DFT results

| compound | space group | theory | result | observed |
|---|---|---|---|---|
| CrNiCsF₆ | F4̄3m | DFT (PBE) | D_calc 4.39 g cm⁻³; crystal binding energy relative to isolated atoms 4.11 eV per atom | - |
| PtTlF₆ | R3̄ | r2SCAN meta-GGA | D_calc 8.08 g cm⁻³; decomposition energy ΔE_d (compound minus competing phases) 29 meV per atom; crystal binding energy relative to isolated atoms 3.32 eV per atom; DOS at E_F 0.26 per eV per atom | - |
| Rh₂TeBr₄Cl | P1̄ | r²SCAN+D4 | D_calc 5.67 g cm⁻³; decomposition energy ΔE_d (compound minus competing phases) 5 meV per atom | - |
| Rb4NiO2I3 | P-1 | r2SCAN meta-GGA | D_calc 3.57 g cm⁻³; crystal binding energy relative to isolated atoms 3.21 eV per atom | - |
| GaBiO₃ | P6₃ | r2SCAN meta-GGA | D_calc 7.62 g cm⁻³; crystal binding energy relative to isolated atoms 4.29 eV per atom | - |
| MnBeCl₄ | I4̄ | r²SCAN+U | D_calc 2.28 g cm⁻³; decomposition energy ΔE_d (compound minus competing phases) 42 meV per atom | - |
| ZnLi₃ | P3̄m1 | DFT-LDA | D_calc 2.28 g cm⁻³; DOS at E_F 0.33 per eV per atom | - |
| Ba2CuReO6 | Imm2 | r2SCAN meta-GGA | D_calc 7.49 g cm⁻³; decomposition energy ΔE_d (compound minus competing phases) -11 meV per atom; crystal binding energy relative to isolated atoms 5.51 eV per atom | - |
| MoSrO₄ | P4/nbm | r2SCAN meta-GGA | D_calc 4.71 g cm⁻³; decomposition energy ΔE_d (compound minus competing phases) 45 meV per atom; crystal binding energy relative to isolated atoms 5.86 eV per atom | MoSrO4 (scheelite, I41/a): density 4.662 g/cm³ |
| SnHgRb₂Se₄ | I4̄2m | r2SCAN meta-GGA | D_calc 5.37 g cm⁻³; decomposition energy ΔE_d (compound minus competing phases) -9 meV per atom; crystal binding energy relative to isolated atoms 2.79 eV per atom | - |
| FeMn₅O₈ | I4̄m2 | r2SCAN meta-GGA | D_calc 4.97 g cm⁻³; decomposition energy ΔE_d (compound minus competing phases) 16 meV per atom; crystal binding energy relative to isolated atoms 5.10 eV per atom; DOS at E_F 0.23 per eV per atom | - |
| NbBi₂SbO₈ | C2 | r²SCAN+rVV10 | D_calc 8.01 g cm⁻³; decomposition energy ΔE_d (compound minus competing phases) 52 meV per atom; crystal binding energy relative to isolated atoms 5.04 eV per atom | - |